First-principles data

r²SCAN+rVV10 gives RbPbZnBr<sub>5</sub> (#15) a unit-cell volume of 1143 Å³ and a number of atoms in the cell of 32.
r²SCAN+rVV10 predicts that C16H11BrO2 (P-1) has a unit-cell volume of 604.2 Å³ and a number of atoms in the cell of 60.
DFT (PBEsol) predicts that BaSrZr<sub>2</sub>O<sub>6</sub> (#38) has a unit-cell volume of 287.4 Å³ and a number of atoms in the cell of 20.
r²SCAN+rVV10 predicts that Pt<sub>4</sub>Ge<sub>3</sub>Sb<sub>2</sub>Te<sub>3</sub> (#2) has a unit-cell volume of 517.4 Å³ and a number of formula units Z of 2.
TPSS gives HgZnTe2 (P3m1) a unit-cell volume of 130.9 Å³ and a number of formula units Z of 1.
GFN1-xTB (tight binding) predicts that In<sub>4</sub>P<sub>3</sub>As (#115) has a unit-cell volume (8 atoms) of 215.5 Å³.
r²SCAN+rVV10 gives HfO(TeO3) (P21/c) a unit-cell volume (Z = 4) of 306.2 Å³.
r²SCAN+rVV10 predicts that wurtzite ZnTe (P63mc) has a unit-cell volume of 112.5 Å³ and a number of atoms in the cell of 4.
DFT (PBEsol) predicts that BeCd<sub>2</sub>STe<sub>2</sub> (#186) has a unit-cell volume (12 atoms) of 321.9 Å³.
DFT (r2SCAN) predicts that Hf<sub>2</sub>TaVCr<sub>8</sub> (#115) has a unit-cell volume (Z = 1) of 165.6 Å³.
r²SCAN+rVV10 predicts that MgPdBi (#216) has a unit-cell volume (Z = 4) of 266.4 Å³.
r²SCAN+rVV10 predicts that TlBiI<sub>4</sub> (#13) has a unit-cell volume (Z = 2) of 512.8 Å³.
hybrid DFT (HSE06) predicts that La<sub>3</sub>PSe<sub>2</sub> (#12) has a unit-cell volume of 334.7 Å³ and a number of atoms in the cell of 12.
DFT (r2SCAN) gives Y2FePtC (P4/mmm) a unit-cell volume of 89.75 Å³, a number of formula units Z of 1 and a volume per atom of 17.95 Å³.
revPBE predicts that Li2Ga (P63/mmc) has a unit-cell volume (6 atoms) of 102.0 Å³.
DFT (LDA) predicts that SnGe<sub>2</sub>N<sub>4</sub> (#11) has a unit-cell volume of 184.5 Å³ and a number of formula units Z of 2.